* BaGa(BO3)F2 (P63/m), Er on Ba's site, in the growth that favours it most: r2SCAN with HSE06 band edges ΔE_f(q = +1) with the Fermi energy at the VBM -1.93 eV, ΔE_f(q = 0) with the Fermi energy at the VBM 3.62 eV, ΔE_f(q = -1) with the Fermi energy at the VBM 9.40 eV
* LaLuO3 (lanthanum lutetium oxide) (Pnma), point defect Zr_La, growth conditions giving the lowest defect formation energy: r2SCAN with HSE06 band edges ΔE_f(q = +1) with the Fermi energy at the VBM -2.75 eV, ΔE_f(q = 0) with the Fermi energy at the VBM 2.04 eV, ΔE_f(q = -2) with the Fermi energy at the VBM 12.29 eV, ΔE_f(q = -3) with the Fermi energy at the VBM 17.88 eV